According to DFT (LDA), In3GaN4 [Cm] has a cell volume of 224.7 Å³ and a number of atoms in the cell of 16.
At the PET-MAD-S 1.6 (machine-learned potential) level, HgS [P63mc] shows a volume of the conventional unit cell of 209.2 Å³, a number of formula units Z of 4 and a volume per atom of 26.15 Å³.
At the r2SCAN+rVV10 level, C7H17CoF3N5O6S [P21] shows a conventional cell volume (80 atoms) of 687.2 Å³.
According to WC, BaCaY4O8 [F-43m] has a volume of the unit cell of 927.0 Å³ and a number of formula units Z of 4.